First-principles data

When Np(P2S6)2 (space group I41/a) is calculated with DFT (r2SCAN), the electron effective mass m_e* along the c direction is 27 m_0.